V2O3 (space group Ibca) was studied in r2SCAN+U, where its unit cell volume equals 832.0 Å³ and its number of formula units Z equals 16. Within HSE06+D3(BJ), Sn2HfS2Se4 (space group P3m1, no. 156) is found to have a unit cell volume of 211.1 Å³ and a number of atoms in the cell of 9. Sc6NiTe2 (space group P-62m, no. 189) was studied in PET-OMat-S (machine-learned potential), where its unit cell volume equals 196.2 Å³ and its number of atoms in the cell equals 9. Ti4IrZn (space group P4/mmm) was studied in optB88-vdW, where its unit cell volume equals 94.76 Å³ and its number of formula units Z equals 1. alpha-Zn3(PO4)2 (space group C2/c) was studied in DFT (r2SCAN), where its unit cell volume (Z = 4) equals 668.2 Å³ and its volume per atom equals 12.85 Å³. TaNi6In (space group P63/mmc, no. 194) was studied in DFT (r2SCAN), where its unit cell volume equals 195.8 Å³ and its number of atoms in the cell equals 16. Cs2I3Br (space group Cm, no. 8) was studied in PET-OMAD-S (machine-learned potential), where its unit cell volume (12 atoms) equals 621.6 Å³. Within PET-OMat-S (machine-learned potential), CaHgBr2 (space group R-3m, no. 166) (remark: doubtful: it relaxed to a cell whose proportions differ from the given one's by over 8%) is found to have a unit cell volume (hexagonal axes, 12 atoms) of 499.0 Å³. SnGeSe2 (space group Pmc21, no. 26) was studied in r2SCAN+rVV10, where its unit cell volume (8 atoms) equals 203.3 Å³ and its volume per atom equals 25.42 Å³. Y2Se3 (space group Fddd, no. 70) was studied in DFT (PBEsol), where its unit cell volume equals 2233 Å³ and its number of formula units Z equals 16. Bi2Te5 (space group C2/m) was studied in DFT-LDA, where its unit cell volume equals 466.4 Å³ and its number of atoms in the cell equals 14. Within DFT (r2SCAN), TaRu2 (space group Immm) is found to have a unit cell volume (6 atoms) of 90.18 Å³. Ba2AlTaO6 (space group Fm-3m, no. 225) was studied in DFT (r2SCAN), where its unit cell volume (40 atoms) equals 507.2 Å³. Within r2SCAN+rVV10, WMo3Se8 (space group P-6m2, no. 187) is found to have a unit cell volume of 247.8 Å³, a number of formula units Z of 1 and a volume per atom of 20.65 Å³. Within r2SCAN+rVV10, Hf2AlN MAX phase (space group P63/mmc) is found to have a unit cell volume (Z = 2) of 123.8 Å³. ScGe2NbO6 (space group Amm2) was studied in PET-OMAD-S (machine-learned potential), where its unit cell volume equals 267.4 Å³ and its number of formula units Z equals 2. Within PBE+D3(BJ), SbSBr (space group Pnma) is found to have a unit cell volume (12 atoms) of 312.0 Å³. Within MACE-MPA-0+D3(BJ) (machine-learned potential), MgZnGa4O8 (space group F-43m, no. 216) is found to have a unit cell volume of 592.0 Å³ and a number of formula units Z of 4. Within PET-MAD-S 1.6 (machine-learned potential), Hg2Zn2Se2TeS (space group P3m1, no. 156) is found to have a unit cell volume of 211.9 Å³ and a number of atoms in the cell of 8. Y3Se2S2 (space group C2/m, no. 12) was studied in r2SCAN+rVV10, where its unit cell volume (14 atoms) equals 360.6 Å³ and its volume per atom equals 25.76 Å³. Within DFT (r2SCAN), KMnTe2 (space group I-4m2) is found to have a unit cell volume of 269.2 Å³ and a number of atoms in the cell of 8. inverse spinel Mg2TiO4 (space group Imma, no. 74) was studied in DFT (r2SCAN), where its unit cell volume equals 299.6 Å³ and its number of formula units Z equals 4. K2CoO2 (space group Pnma, no. 62) was studied in DFT (r2SCAN), where its unit cell volume equals 363.8 Å³, its number of formula units Z equals 4 and its volume per atom equals 18.19 Å³. InBNSb (space group R3m) was studied in DFT (PBE), where its unit cell volume (hexagonal axes, Z = 3) equals 213.7 Å³.